Q: What does DFT-r2SCAN give for Hf2Pt2GaBi [I-42d, no. 122]?
A: The C11 is 206 GPa, the C12 is 112 GPa, the C13 is 109 GPa, the C33 is 207 GPa, the C44 is 70.4 GPa and the C66 is 70.3 GPa.

Q: What does r2SCAN+rVV10 give for SrYAgSe3 [P2_1/m, no. 11]?
A: The C46 is 1.1 GPa.